First-principles data

According to r²SCAN, NaK3ZrSe2S2 (space group Cmm2, no. 35) has a density of 1.592 g/cm³, a mean distance to the nearest neighbour of 2.698 Å, a lattice constant a of 9.636 Å, a lattice constant b of 12.39 Å, a lattice constant c of 7.924 Å and a mean distance from the K site to its 4 nearest neighbours of 3.236 Å.